{"formula": "Cu2Al2TeS3", "sg": "C2", "case": "at 300 K", "xc": "r²SCAN", "size of cubic forces relative to harmonic forces in per cent for classical thermal motion": 20, "four-phonon share of heat-carrying phonon scattering in per cent": 13, "100 × κ_C/(κ_P + κ_C)": 2}
{"formula": "trigonal PtFeSbO6", "sg": "P-31c", "case": "300 K", "xc": "r2SCAN+U", "size of cubic forces relative to harmonic forces in per cent for classical thermal motion": 12, "four-phonon share of heat-carrying phonon scattering in per cent": 4, "100 × κ_C/(κ_P + κ_C)": 3}
{"formula": "monoclinic NbSr2TlO6", "sg": "P2_1/c", "case": "300 K", "xc": "r²SCAN", "size of cubic forces relative to harmonic forces in per cent for classical thermal motion": 16, "four-phonon share of heat-carrying phonon scattering in per cent": 9, "100 × κ_C/(κ_P + κ_C)": 19}
{"formula": "zinc-blende ZnS", "sg": "F-43m", "case": "at 600 K", "xc": "r²SCAN", "size of cubic forces relative to harmonic forces in per cent for classical thermal motion": 29, "four-phonon share of heat-carrying phonon scattering in per cent": 32, "100 × κ_C/(κ_P + κ_C)": 2}
{"formula": "K2MnU3O11", "sg": "R-3c", "case": "at 300 K", "xc": "r2SCAN+U", "size of cubic forces relative to harmonic forces in per cent for classical thermal motion": 14, "four-phonon share of heat-carrying phonon scattering in per cent": 7, "100 × κ_C/(κ_P + κ_C)": 19}
{"formula": "orthorhombic VMg2CaF8", "sg": "Cmmm", "case": "600 K", "xc": "r2SCAN+U", "size of cubic forces relative to harmonic forces in per cent for classical thermal motion": 28, "four-phonon share of heat-carrying phonon scattering in per cent": 23, "100 × κ_C/(κ_P + κ_C)": 19}
{"formula": "hexagonal cadmium monoxide", "sg": "P6_3/mmc", "case": "300 K", "xc": "r²SCAN", "size of cubic forces relative to harmonic forces in per cent for classical thermal motion": 23, "four-phonon share of heat-carrying phonon scattering in per cent": 12, "100 × κ_C/(κ_P + κ_C)": 1}
{"formula": "tetragonal SnBeSb2", "sg": "I-42d", "case": "600 K", "xc": "r2SCAN+rVV10", "size of cubic forces relative to harmonic forces in per cent for classical thermal motion": 24, "four-phonon share of heat-carrying phonon scattering in per cent": 15, "100 × κ_C/(κ_P + κ_C)": 1}
{"formula": "orthorhombic WMg3N3", "sg": "Cmcm", "case": "600 K", "xc": "r²SCAN", "size of cubic forces relative to harmonic forces in per cent for classical thermal motion": 22, "four-phonon share of heat-carrying phonon scattering in per cent": 8, "100 × κ_C/(κ_P + κ_C)": 10}
{"formula": "FeOsO4", "sg": "I41md", "case": "at 300 K", "xc": "r2SCAN+U", "size of cubic forces relative to harmonic forces in per cent for classical thermal motion": 15, "four-phonon share of heat-carrying phonon scattering in per cent": 4, "100 × κ_C/(κ_P + κ_C)": 2}
{"formula": "SrMg2S3", "sg": "P-3m1", "case": "at 600 K", "xc": "r²SCAN", "size of cubic forces relative to harmonic forces in per cent for classical thermal motion": 26, "four-phonon share of heat-carrying phonon scattering in per cent": 19, "100 × κ_C/(κ_P + κ_C)": 18}
{"formula": "tetragonal GaPtO4", "sg": "I4_1md", "case": "300 K", "xc": "r²SCAN", "size of cubic forces relative to harmonic forces in per cent for classical thermal motion": 12, "four-phonon share of heat-carrying phonon scattering in per cent": 4, "100 × κ_C/(κ_P + κ_C)": 1}
{"formula": "orthorhombic MgNa2Cl4", "sg": "Pbam", "case": "300 K", "xc": "r²SCAN", "size of cubic forces relative to harmonic forces in per cent for classical thermal motion": 25, "four-phonon share of heat-carrying phonon scattering in per cent": 18, "100 × κ_C/(κ_P + κ_C)": 28}
{"formula": "CoGe", "sg": "Pnma", "case": "at 600 K", "xc": "r²SCAN", "size of cubic forces relative to harmonic forces in per cent for classical thermal motion": 22, "four-phonon share of heat-carrying phonon scattering in per cent": 13, "100 × κ_C/(κ_P + κ_C)": 3}
{"formula": "rhombohedral MoCrF6", "sg": "R-3", "case": "300 K", "xc": "r2SCAN+U", "size of cubic forces relative to harmonic forces in per cent for classical thermal motion": 18, "four-phonon share of heat-carrying phonon scattering in per cent": 8, "100 × κ_C/(κ_P + κ_C)": 3}
{"formula": "monoclinic AlSO4F", "sg": "C2/c", "case": "300 K", "xc": "r²SCAN", "size of cubic forces relative to harmonic forces in per cent for classical thermal motion": 12, "four-phonon share of heat-carrying phonon scattering in per cent": 21, "100 × κ_C/(κ_P + κ_C)": 5}
{"formula": "triclinic MnInB2O6", "sg": "P-1", "case": "600 K", "xc": "r2SCAN+U", "size of cubic forces relative to harmonic forces in per cent for classical thermal motion": 18, "four-phonon share of heat-carrying phonon scattering in per cent": 8, "100 × κ_C/(κ_P + κ_C)": 8}
{"formula": "orthorhombic KGeON", "sg": "Pca2_1", "case": "300 K", "xc": "r²SCAN", "size of cubic forces relative to harmonic forces in per cent for classical thermal motion": 16, "four-phonon share of heat-carrying phonon scattering in per cent": 10, "100 × κ_C/(κ_P + κ_C)": 7}
{"formula": "monoclinic Ga2Ag2TeS3", "sg": "C2", "case": "300 K", "xc": "r²SCAN", "size of cubic forces relative to harmonic forces in per cent for classical thermal motion": 22, "four-phonon share of heat-carrying phonon scattering in per cent": 23, "100 × κ_C/(κ_P + κ_C)": 19}
{"formula": "Ca5(PO4)3Br", "sg": "P63/m", "case": "at 300 K", "xc": "r²SCAN", "size of cubic forces relative to harmonic forces in per cent for classical thermal motion": 14, "four-phonon share of heat-carrying phonon scattering in per cent": 25, "100 × κ_C/(κ_P + κ_C)": 42}
{"formula": "CuCrTeO6", "sg": "P42nm", "case": "at 300 K", "xc": "r²SCAN", "size of cubic forces relative to harmonic forces in per cent for classical thermal motion": 15, "four-phonon share of heat-carrying phonon scattering in per cent": 6, "100 × κ_C/(κ_P + κ_C)": 3}
{"formula": "SrEr2O4", "sg": "Pnma", "case": "at 600 K", "xc": "r²SCAN", "size of cubic forces relative to harmonic forces in per cent for classical thermal motion": 21, "four-phonon share of heat-carrying phonon scattering in per cent": 13, "100 × κ_C/(κ_P + κ_C)": 20}
{"formula": "orthorhombic HfScAgS4", "sg": "Imma", "case": "600 K", "xc": "r²SCAN", "size of cubic forces relative to harmonic forces in per cent for classical thermal motion": 28, "four-phonon share of heat-carrying phonon scattering in per cent": 16, "100 × κ_C/(κ_P + κ_C)": 19}
{"formula": "monoclinic SnBa3P3", "sg": "P2_1/c", "case": "300 K", "xc": "r2SCAN+rVV10", "size of cubic forces relative to harmonic forces in per cent for classical thermal motion": 21, "four-phonon share of heat-carrying phonon scattering in per cent": 11, "100 × κ_C/(κ_P + κ_C)": 23}
{"formula": "CuPt-ordered InGaAs2", "sg": "R3m", "case": "at 600 K", "xc": "r2SCAN+rVV10", "size of cubic forces relative to harmonic forces in per cent for classical thermal motion": 24, "four-phonon share of heat-carrying phonon scattering in per cent": 22, "100 × κ_C/(κ_P + κ_C)": 1}
{"formula": "monoclinic NiHo2B4O10", "sg": "P2_1/c", "case": "600 K", "xc": "r2SCAN+U", "size of cubic forces relative to harmonic forces in per cent for classical thermal motion": 15, "four-phonon share of heat-carrying phonon scattering in per cent": 7, "100 × κ_C/(κ_P + κ_C)": 17}
{"formula": "orthorhombic AlGaCa2O5", "sg": "Ima2", "case": "600 K", "xc": "r²SCAN", "size of cubic forces relative to harmonic forces in per cent for classical thermal motion": 21, "four-phonon share of heat-carrying phonon scattering in per cent": 14, "100 × κ_C/(κ_P + κ_C)": 33}
{"formula": "tetragonal Mn2Rb3Br2Cl5", "sg": "I4/mmm", "case": "300 K", "xc": "r2SCAN+U+rVV10", "size of cubic forces relative to harmonic forces in per cent for classical thermal motion": 25, "four-phonon share of heat-carrying phonon scattering in per cent": 18, "100 × κ_C/(κ_P + κ_C)": 25}
{"formula": "Y2O2(SO4)", "sg": "C2/c", "case": "at 300 K", "xc": "r²SCAN", "size of cubic forces relative to harmonic forces in per cent for classical thermal motion": 13, "four-phonon share of heat-carrying phonon scattering in per cent": 11, "100 × κ_C/(κ_P + κ_C)": 8}
{"formula": "monoclinic ordered RuSb1.5P0.5", "sg": "Pm", "case": "600 K", "xc": "r²SCAN", "size of cubic forces relative to harmonic forces in per cent for classical thermal motion": 19, "four-phonon share of heat-carrying phonon scattering in per cent": 7, "100 × κ_C/(κ_P + κ_C)": 2}
{"formula": "MgNi2F6", "sg": "P-31m", "case": "at 300 K", "xc": "r2SCAN+U", "size of cubic forces relative to harmonic forces in per cent for classical thermal motion": 19, "four-phonon share of heat-carrying phonon scattering in per cent": 6, "100 × κ_C/(κ_P + κ_C)": 3}
{"formula": "P-phase copper(I) tetrathiomolybdate", "case": "300 K", "xc": "r2SCAN+rVV10", "size of cubic forces relative to harmonic forces in per cent for classical thermal motion": 17, "four-phonon share of heat-carrying phonon scattering in per cent": 9, "100 × κ_C/(κ_P + κ_C)": 2}